Ge1 In1 Te3 (space group R-3, rhombohedral) (at 600 K) was studied in r2SCAN+rVV10, where its frequency below which heat is carried in 100 nm grains (50%) equals 33 cm-1 and its frequency below which heat is carried in 100 nm grains (90%) equals 61 cm-1.
BaSnTeO6 (space group P-31c) (at 300 K) was studied in DFT-r2SCAN, where its frequency below which heat is carried in 100 nm grains (50%) equals 71 cm-1 and its frequency below which heat is carried in 100 nm grains (90%) equals 244 cm-1.
Within r2SCAN+rVV10, In1 S3 Si1 (space group P-31m, trigonal) (at 600 K) is found to have a frequency below which heat is carried in 100 nm grains (50%) of 43 cm-1 and a frequency below which heat is carried in 100 nm grains (90%) of 118 cm-1.
Ba3 Hf2 O9 V1 (space group C2/m, monoclinic) (at 600 K) was studied in r2SCAN+U, where its frequency below which heat is carried in 100 nm grains (50%) equals 87 cm-1 and its frequency below which heat is carried in 100 nm grains (90%) equals 293 cm-1.
As2 Ni1 O6 (space group P-31m, trigonal) (at 600 K) was studied in r2SCAN+U, where its frequency below which heat is carried in 100 nm grains (50%) equals 124 cm-1 and its frequency below which heat is carried in 100 nm grains (90%) equals 396 cm-1.
As1 Cs1 Mn1 (space group P4/nmm, tetragonal) (at 300 K) was studied in r2SCAN+rVV10, where its frequency below which heat is carried in 100 nm grains (50%) equals 53 cm-1 and its frequency below which heat is carried in 100 nm grains (90%) equals 123 cm-1.
Co3 La4 Mn1 O12 (space group P-1, triclinic) (at 600 K) was studied in r2SCAN+U, where its frequency below which heat is carried in 100 nm grains (50%) equals 70 cm-1 and its frequency below which heat is carried in 100 nm grains (90%) equals 411 cm-1.
Al1 Bi1 Ca2 O6 (space group P21/c, monoclinic) (at 600 K) was studied in DFT-r2SCAN, where its frequency below which heat is carried in 100 nm grains (50%) equals 77 cm-1 and its frequency below which heat is carried in 100 nm grains (90%) equals 304 cm-1.
Sc2 Se3 (space group C2/c, monoclinic) (at 300 K) was studied in DFT-r2SCAN, where its frequency below which heat is carried in 100 nm grains (50%) equals 62 cm-1 and its frequency below which heat is carried in 100 nm grains (90%) equals 165 cm-1.
Mg1 Mo1 O4 Sc1 (space group Imma, orthorhombic) (at 300 K) was studied in r2SCAN+U, where its frequency below which heat is carried in 100 nm grains (50%) equals 107 cm-1 and its frequency below which heat is carried in 100 nm grains (90%) equals 278 cm-1.
Cu3 Mo1 S4 (space group P-43m, cubic) (at 600 K) was studied in DFT-r2SCAN, where its frequency below which heat is carried in 100 nm grains (50%) equals 44 cm-1 and its frequency below which heat is carried in 100 nm grains (90%) equals 86 cm-1.
Within r2SCAN+U, As2 Co1 O4 (space group P42/m, tetragonal) (at 300 K) is found to have a frequency below which heat is carried in 100 nm grains (50%) of 63 cm-1 and a frequency below which heat is carried in 100 nm grains (90%) of 246 cm-1.
Within r2SCAN+U, cubic Cr3B7O13Cl (at 300 K) is found to have a frequency below which heat is carried in 100 nm grains (50%) of 160 cm-1 and a frequency below which heat is carried in 100 nm grains (90%) of 711 cm-1.
Y6TeO12 (space group R-3) (at 300 K) was studied in DFT-r2SCAN, where its frequency below which heat is carried in 100 nm grains (50%) equals 84 cm-1 and its frequency below which heat is carried in 100 nm grains (90%) equals 205 cm-1.
Within r2SCAN+U, Mo1 O2 Te1 (space group P-1, triclinic) (at 600 K) is found to have a frequency below which heat is carried in 100 nm grains (50%) of 92 cm-1 and a frequency below which heat is carried in 100 nm grains (90%) of 237 cm-1.
Ca1 Ni1 O8 Pd3 (space group R-3m, rhombohedral) (at 600 K) was studied in r2SCAN+U, where its frequency below which heat is carried in 100 nm grains (50%) equals 97 cm-1 and its frequency below which heat is carried in 100 nm grains (90%) equals 296 cm-1.
Al2 Ca4 O11 Si2 (space group C2, monoclinic) (at 300 K) was studied in DFT-r2SCAN, where its frequency below which heat is carried in 100 nm grains (50%) equals 108 cm-1 and its frequency below which heat is carried in 100 nm grains (90%) equals 404 cm-1.
Within DFT-r2SCAN, Li1 P1 S4 Zn1 (space group I-4, tetragonal) (at 300 K) is found to have a frequency below which heat is carried in 100 nm grains (50%) of 54 cm-1 and a frequency below which heat is carried in 100 nm grains (90%) of 85 cm-1.
Er1 K1 O2 (space group R-3m, rhombohedral) (at 300 K) was studied in DFT-r2SCAN, where its frequency below which heat is carried in 100 nm grains (50%) equals 108 cm-1 and its frequency below which heat is carried in 100 nm grains (90%) equals 173 cm-1.
As2 P6 Sr5 (space group C2/m, monoclinic) (at 600 K) was studied in r2SCAN+rVV10, where its frequency below which heat is carried in 100 nm grains (50%) equals 52 cm-1 and its frequency below which heat is carried in 100 nm grains (90%) equals 121 cm-1.
olivine-type NaErGeO4 (at 600 K) was studied in DFT-r2SCAN, where its frequency below which heat is carried in 100 nm grains (50%) equals 65 cm-1 and its frequency below which heat is carried in 100 nm grains (90%) equals 211 cm-1.
Within DFT-r2SCAN, Ge1 In1 Ir1 O6 (space group P-31c, trigonal) (at 600 K) is found to have a frequency below which heat is carried in 100 nm grains (50%) of 80 cm-1 and a frequency below which heat is carried in 100 nm grains (90%) of 198 cm-1.
olivine MgNiSiO4 (at 300 K) was studied in r2SCAN+U, where its frequency below which heat is carried in 100 nm grains (50%) equals 119 cm-1 and its frequency below which heat is carried in 100 nm grains (90%) equals 258 cm-1.
BaAl2Te4 (space group P4/nbm) (at 600 K) was studied in r2SCAN+rVV10, where its frequency below which heat is carried in 100 nm grains (50%) equals 38 cm-1 and its frequency below which heat is carried in 100 nm grains (90%) equals 302 cm-1.
Al1 Cr2 Mn1 Se6 (space group R3, rhombohedral) (at 300 K) was studied in DFT-r2SCAN, where its frequency below which heat is carried in 100 nm grains (50%) equals 63 cm-1 and its frequency below which heat is carried in 100 nm grains (90%) equals 131 cm-1.
Co5 Mn1 Se8 (space group F-43m, cubic) (at 600 K) was studied in DFT-r2SCAN, where its frequency below which heat is carried in 100 nm grains (50%) equals 65 cm-1 and its frequency below which heat is carried in 100 nm grains (90%) equals 147 cm-1.
Within DFT-r2SCAN, O6 Ru1 Sr1 V1 (space group P3, trigonal) (at 600 K) is found to have a frequency below which heat is carried in 100 nm grains (50%) of 68 cm-1 and a frequency below which heat is carried in 100 nm grains (90%) of 195 cm-1.
Within DFT-r2SCAN, Ca4 Ge1 Si1 (space group R-3m, rhombohedral) (at 600 K) is found to have a frequency below which heat is carried in 100 nm grains (50%) of 84 cm-1 and a frequency below which heat is carried in 100 nm grains (90%) of 170 cm-1.
Within r2SCAN+U, Ag1 Au1 Ni1 O4 (space group Imma, orthorhombic) (at 300 K) is found to have a frequency below which heat is carried in 100 nm grains (50%) of 53 cm-1 and a frequency below which heat is carried in 100 nm grains (90%) of 235 cm-1.
Cr1 S4 V1 (space group P-6m2, hexagonal) (at 600 K) was studied in r2SCAN+rVV10, where its frequency below which heat is carried in 100 nm grains (50%) equals 126 cm-1 and its frequency below which heat is carried in 100 nm grains (90%) equals 219 cm-1.
Within DFT-r2SCAN, Ga3 N5 Sr3 (space group P-1, triclinic) (at 300 K) is found to have a frequency below which heat is carried in 100 nm grains (50%) of 53 cm-1 and a frequency below which heat is carried in 100 nm grains (90%) of 192 cm-1.
B1 Ba1 Bi1 O4 (space group Pnma, orthorhombic) (at 300 K) was studied in DFT-r2SCAN, where its frequency below which heat is carried in 100 nm grains (50%) equals 49 cm-1 and its frequency below which heat is carried in 100 nm grains (90%) equals 199 cm-1.